Task: estimate the PET-OMat, harmonic, at constant volume, on a structure that the potential relaxed and DFT didn't result for trigonal In2CrO3 in P-3, no. 147.
Answer: MLIP harmonic CV(298 K) 121.2 J/(mol K)

Task: estimate the a learned potential, harmonic, at constant volume, without any electrons' part, on a structure that the potential relaxed and DFT didn't result for Bi3AlO6 in P21.
Answer: MLIP harmonic CV(298 K) 202 J/(mol K)